DFT results

## Pb4SSeTe2 [Imma], applied [010]–[001] shear of +3%
GGA-PBEsol results
remark: doubtful: the gap is so narrow that the bands may be inverted
effective mass of electrons: 0.11 mₑ